PW91 gives PtSeTe (#156) a unit cell volume of 69.89 Å³, a number of formula units Z of 1 and a volume per atom of 23.30 Å³. r2SCAN+U gives Fr3MoF7 (#127) a cell volume of 488.4 Å³, a number of formula units Z of 2 and a volume per atom of 22.20 Å³. r2SCAN+D3(BJ) gives alpha-platinum dioxide (#164) a volume of the conventional unit cell (3 atoms) of 34.48 Å³. HSE06+D3 predicts that wurtzite-derived Zn2PN3 has a unit cell volume of 245.3 Å³ and a number of atoms in the cell of 24. PBEsol predicts that CoRh3As4 (Pm) has a unit cell volume of 117.7 Å³ and a number of atoms in the cell of 8. HSE06 gives Pb6HfO8 (Fm-3m) a unit cell volume (60 atoms) of 1079 Å³. LDA predicts that Ti2GeSi3 (#5) has a unit-cell volume (12 atoms) of 167.2 Å³. PBEsol predicts that FePt4Ni4 (#139) has a unit-cell volume of 227.9 Å³ and a number of atoms in the cell of 18. PET-MAD-S 1.6 (machine-learned potential) gives vacancy-ordered double perovskite cesium hexachlorostannate (#225) a cell volume of 1147 Å³ and a number of formula units Z of 4. r2SCAN+rVV10 predicts that CaMg2P2 (#164) has a cell volume of 106.5 Å³, a number of atoms in the cell of 5 and a volume per atom of 21.31 Å³. PBEsol gives InAlO3 (P63/mmc) a unit cell volume (10 atoms) of 109.3 Å³ and a volume per atom of 10.93 Å³. r2SCAN+U gives TbCrGeO5 (#55) a unit cell volume of 354.2 Å³ and a number of formula units Z of 4. r2SCAN predicts that Cu4Au4Zn3 (Immm) has a volume of the unit cell (Z = 2) of 313.7 Å³ and a volume per atom of 14.26 Å³. PET-OMat-S (machine-learned potential) gives actinium oxide (#164) a unit cell volume (Z = 1) of 92.55 Å³. HSE06 gives Ni3InSn2 (Cmmm) a cell volume V of 203.2 Å³, a number of formula units Z of 2 and a volume per atom of 16.94 Å³. r2SCAN+rVV10 gives Sc3SeI4Cl3 (#156) a volume of the conventional unit cell of 352.4 Å³, a number of atoms in the cell of 11 and a volume per atom of 32.04 Å³.